{"formula": "Au8WNb", "sg": "Cmmm, #65", "xc": "r²SCAN", "volume of the conventional unit cell (20 atoms) [Å³]": 345.0, "volume per atom [Å³]": 17.25}
{"formula": "Co3Ge2", "sg": "P-6m2, #187", "xc": "r²SCAN", "remark": "doubtful", "volume of the conventional unit cell [Å³]": 63.93, "number of formula units Z": 1}
{"formula": "BiF3", "sg": "P6_3/mmc, #194", "xc": "GGA-PBEsol", "volume of the conventional unit cell (8 atoms) [Å³]": 102.5}
{"formula": "Ta2Ti2O9", "sg": "Cmmm, #65", "xc": "HSE", "volume of the conventional unit cell [Å³]": 328.1, "number of formula units Z": 2}